First-principles data

Calculations on HfTiIr (Imma) with PET-OMat-S (machine-learned potential) yield an incompressibility of 174 GPa.